First-principles data

Formula	Space group	Functional	Result
KAcCl4	Fd-3m	DFT-HSE06	unit cell volume (96 atoms) 3040 Å³
trigonal SnTi₃O₈	No. 156	rigid-ion Morse (force field)	conventional cell volume 295.4 Å³; number of atoms in the cell 12
cubic PbZrO3	Pm-3m	SevenNet-0 (machine-learned potential)	unit cell volume (Z = 1) 74.55 Å³
tetragonal MgIn₂Se₄	No. 111	DFT-r2SCAN	unit-cell volume (Z = 1) 201.0 Å³
hexagonal WMoSe₄	No. 187	PBE+D3(BJ)	unit cell volume 118.8 Å³; number of formula units Z 1
orthorhombic Ni₂Co₅CuAl₈	No. 38	MACE-MPA-0 (machine-learned potential)	cell volume 379.4 Å³; number of formula units Z 2; volume per atom 11.86 Å³
V4C3	R-3m	DFT-r2SCAN	unit-cell volume (hexagonal axes, 21 atoms) 204.0 Å³
monoclinic Sc₂Se₂O₆ClF	No. 6	DFT-r2SCAN	cell volume V 200.8 Å³; number of atoms in the cell 12